Simulation summary

[r2SCAN meta-GGA] MoDyO4Cl(100) slab in C2/m, monoclinic, O-terminated, with Cl and Mo beneath, from the bulk band edges (remark: 4f levels left out): surface electron affinity = 6.1 eV
[HSE06 hybrid DFT] SnPbMgSe3(11-20) slab in P3m1, trigonal, 4.1 Å slab: surface electron affinity = 2.9 eV
[r2SCAN meta-GGA] alumotantite (TaAlO4), (001)-oriented surface, terminated by 2 O, with AlTa beneath, from the bulk band edges: surface electron affinity = 4.2 eV
[r2SCAN+D3(BJ)] GaRhSe3 in P21/m, monoclinic, two-dimensional crystal, N = 3 layers: surface electron affinity = 4.7 eV
[r2SCAN meta-GGA] Zn2Si2As3P(11-1) slab in C2, monoclinic, ZnSiAsP-terminated, with ZnAs beneath, from the bulk band edges: surface electron affinity = 3.8 eV
[HSE06 hybrid DFT] BeCd3S4(102) slab in I-42m, tetragonal, S-terminated, with Cd3BeS2 beneath, from the bulk band edges: surface electron affinity = 4.0 eV
[HSE06 hybrid DFT] Ga2Ag2Te3Se(001) slab in C2, monoclinic, Te-terminated, with Ga beneath, from the bulk band edges: surface electron affinity = 4.3 eV
[HSE06 hybrid DFT] In2CdS4(110) slab in Fd-3m, cubic, terminated by a half layer of S, with a half layer of In, a half layer of S and CdInS2 beneath, from the bulk band edges: surface electron affinity = 5.0 eV